Calculated properties

r2SCAN predicts that Ni4Al (I4/m) has a DOS within ~0.4 eV of E$_{F}$ of 1.280 states/eV per atom.
PBEsol+SOC gives Fe$_{6}$Co$_{4}$NiPd (C2/m) a DOS within ~0.4 eV of E$_{F}$ of 0.980 states/eV per atom, a largest atomic spin magnetic moment of 2.745 μB and a largest orbital moment magnitude on any atom of 0.070 μB.
HSEsol predicts that a neutral Hf$_{i}$ center in Hf$_{3}$AlCN (P$\bar{3}$m1) (48-site supercell) has a DOS within ~0.4 eV of E$_{F}$ of 0.278 states/eV per atom.
r2SCAN-L gives V$_{3}$B$_{2}$ (P4/mbm) a DOS within ~0.4 eV of E$_{F}$ of 0.394 states/eV per atom.
vdW-DF2 gives Sn3Ti2Se7Te3 (P3m1) a DOS within ~0.4 eV of E$_{F}$ of 0.416 states/eV per atom.
PBEsol gives an O$_{C}$ center in TiTaC$_{2}$ (I4$_{1}$/amd) (1 of 16 replaced) a DOS within ~0.4 eV of E$_{F}$ of 0.275 states/eV per atom.
r2SCAN predicts that ordered Ta$_{0.5}$Nb$_{0.5}$Cr$_{2}$ (F$\bar{4}$3m) has a DOS within ~0.4 eV of E$_{F}$ of 0.989 states/eV per atom.
r2SCAN+rVV10 gives Cr$_{3}$WSb$_{8}$ (P422) a DOS within ~0.4 eV of E$_{F}$ of 0.505 states/eV per atom, a spin polarization P close to the Fermi level of 24.20 % and a largest atomic spin magnetic moment of 3.811 μB.